Calculated properties

| crystal | space group | method | result |
|---|---|---|---|
| strontium nitride fluoride | R-3m, No. 166 | DFT-PBEsol | volume of the conventional unit cell (hexagonal axes) 221.3 Å³; number of atoms in the cell 12; volume per atom 18.44 Å³ |
| B2 RuAl | Pm-3m | DFT-r2SCAN | volume of the conventional unit cell 26.52 Å³; number of formula units Z 1 |